Simulation summary

LaPtGa<sub>3</sub> (space group I-4m2, No. 119) | r2SCAN meta-GGA | resistivity × MFP, worst axis: 15.1 ×10⁻¹⁶ Ω m²
La<sub>3</sub>Ni<sub>2</sub>B<sub>2</sub>N<sub>3</sub> (space group I4/mmm, No. 139) | r2SCAN meta-GGA | resistivity × MFP, worst axis: 39.1 ×10⁻¹⁶ Ω m²